DFT results

Task: estimate the r²SCAN+rVV10 with HSE06 band edges result for a Te antisite on the Ge site (Te<sub>Ge</sub>) in GeSb<sub>2</sub>Te<sub>4</sub> (R3m, #160) (in the growth limit that most favours this defect) (remark: further charges may be stable).
Answer: formation energy at the VBM for charge state +2 1.02 eV, formation energy at the VBM for charge state +1 1.07 eV and formation energy at the VBM for charge state 0 0.97 eV

Q: What does r²SCAN with HSE06 band edges give for Zr on the Sc site (Zr<sub>Sc</sub>) in zircon-type ScPO<sub>4</sub> (in the growth limit that most favours this defect) (remark: further charges may be stable)?
A: The formation energy at the VBM for charge state +1 is -3.96 eV and the formation energy at the VBM for charge state 0 is 1.60 eV.

Q: What does r²SCAN with HSE06 band edges give for S on the O site (S<sub>O</sub>) in mazorite (Ba<sub>3</sub>(PO<sub>4</sub>)<sub>2</sub>) (growth environment most conducive to this defect, lattice site 6c (0, 0, 0.33))?
A: The formation energy at the VBM for charge state +2 is -1.90 eV, the formation energy at the VBM for charge state -1 is 7.60 eV and the formation energy at the VBM for charge state -2 is 13.16 eV.

Task: estimate the r²SCAN with HSE06 band edges result for In on the Ge site (In<sub>Ge</sub>) in Ca<sub>3</sub>Ge<sub>4</sub> (P6<sub>3</sub>/m, #176) (Wyck. 6h, x/a = 0.37, y/b = 0.06, z/c = 0.25, allowed chemical potentials that minimize the defect's E<sub>f</sub>).
Answer: formation energy at the VBM for charge state +1 0.85 eV, formation energy at the VBM for charge state 0 0.78 eV and formation energy at the VBM for charge state -1 1.16 eV

Q: What does r²SCAN with HSE06 band edges give for a Rh vacancy (V<sub>Rh</sub>) in BaRh<sub>2</sub>Ge<sub>4</sub>S<sub>6</sub> (Pbca, #61) (in the growth limit that most favours this defect)?
A: The formation energy at the VBM for charge state +1 is 1.62 eV, the formation energy at the VBM for charge state 0 is 2.50 eV, the formation energy at the VBM for charge state -1 is 3.43 eV, the formation energy at the VBM for charge state -2 is 4.88 eV and the formation energy at the VBM for charge state -3 is 6.41 eV.

Q: What does r²SCAN with HSE06 band edges give for Cl on the O site (Cl<sub>O</sub>) in podlesnoite (BaCa<sub>2</sub>(CO<sub>3</sub>)<sub>2</sub>F<sub>2</sub>) (at (0.14, 0.63, 0.25), Wyckoff 8g, synthesis conditions most conducive to this defect)?
A: The formation energy at the VBM for charge state +1 is -0.20 eV, the formation energy at the VBM for charge state 0 is 2.74 eV and the formation energy at the VBM for charge state -1 is 6.31 eV.

Q: What does r²SCAN with HSE06 band edges give for Y on Hf's site in monoclinic HfO2 (P21/c) (in the growth that favours it most)?
A: The formation energy at the VBM for charge state +1 is 1.62 eV, the formation energy at the VBM for charge state 0 is 2.07 eV and the formation energy at the VBM for charge state -1 is 2.82 eV.

Q: What does r²SCAN+rVV10 with HSE06 band edges give for a Te vacancy (V<sub>Te</sub>) in BaSc<sub>2</sub>Te<sub>4</sub> (Pnma, #62) (growth environment most conducive to this defect, lattice site 4c (0.38, 0.25, 0.53)) (remark: further charges may be stable)?
A: The formation energy at the VBM for charge state +2 is 0.03 eV, the formation energy at the VBM for charge state +1 is 0.98 eV and the formation energy at the VBM for charge state 0 is 2.00 eV.